Computed values

Gd2Zn(SO4)2(TeO3)2 in P-1 was studied in r2SCAN and HSE06, where its wavenumber ν̃ of the most intense IR line equals 1164 cm^-1, its intensity of the strongest infrared line equals 2344 km/mol, its total intensity of the IR-active modes equals 14665 km/mol and its ωLO,max equals 1229 cm^-1. Within r2SCAN+U and HSE06, AlNiNa₂F₇ in Imma, No. 74 is found to have a wavenumber ν̃ of the most intense IR line of 615 cm^-1, an intensity of the strongest infrared line of 506 km/mol, a total intensity of the IR-active modes of 2629 km/mol and an ωLO,max of 713 cm^-1. Within r²SCAN, B-Nb₂O₅ in C2/c, No. 15 is found to have a wavenumber ν̃ of the most intense IR line of 738 cm^-1, an intensity of the strongest infrared line of 1928 km/mol, a total intensity of the IR-active modes of 14602 km/mol and an ωLO,max of 973 cm^-1. AlTi2O5 in Cmcm was studied in PBEsol+U, where its wavenumber ν̃ of the most intense IR line equals 464 cm^-1, its intensity of the strongest infrared line equals 3043 km/mol, its total intensity of the IR-active modes equals 9375 km/mol and its ωLO,max equals 860 cm^-1.